Calculated properties

Within derived from AMSET without the carriers' screening of phonons (r²SCAN's bands fitted to HSE06's, with spin-orbit coupling), and from the phonons' Boltzmann equation (r²SCAN+rVV10), MgTeO4 (P2_1/c) (temperature: 900, bands: hse06, carriers: holes, doping: 19) is found to have a peak p-type ZT at 900 K with the lattice thermal conductivity scaled from 300 K of 0.0275.